First-principles data

| compound | space group | functional | result |
|---|---|---|---|
| Rb2TiO3 | Cmcm | r²SCAN+rVV10 | volume of the conventional unit cell 410.9 Å³; number of formula units Z 4 |
| cubic perovskite SrZrO3 | - | PBE | volume of the conventional unit cell (Z = 1) 72.64 Å³ |
| CdBiP | I212121 | r2SCAN | volume of the conventional unit cell 332.0 Å³; number of formula units Z 4; volume per atom 27.67 Å³ |
| ScSbS4 | I-4 | r²SCAN+rVV10 | volume of the conventional unit cell 333.4 Å³; number of atoms in the cell 12; volume per atom 27.78 Å³ |
| PbSnAs2 | R3m | LDA | volume of the conventional unit cell (hexagonal axes, 12 atoms) 391.4 Å³ |
| NaPdF6 | R-3 | r2SCAN | volume of the conventional unit cell (hexagonal axes, Z = 3) 326.2 Å³ |
| Na2AgAuTe2 | Pmmn | PBEsol | volume of the conventional unit cell (Z = 2) 310.6 Å³ |
| Pb2Fe2Si2O9 | Pbcn | r²SCAN+U | volume of the conventional unit cell (60 atoms) 780.6 Å³ |
| SrLaFe2O6 | R-3 | r2SCAN | volume of the conventional unit cell (hexagonal axes, Z = 6) 699.6 Å³ |
| BaCu2As2 | P4/nmm | LDA | volume of the conventional unit cell 186.7 Å³; number of formula units Z 2 |
| Ti2MoNi | P4/mmm | HSE06 | volume of the conventional unit cell (Z = 1) 58.21 Å³; volume per atom 14.55 Å³ |
| LaSbIn2O6 | P-3m1 | PBEsol | volume of the conventional unit cell (10 atoms) 150.2 Å³ |